First-principles data

At the PBE+U level, hexagonal Cu3Eu2Ni9P7 (No. 174) shows a cell volume V (21 atoms) of 276.4 Å³.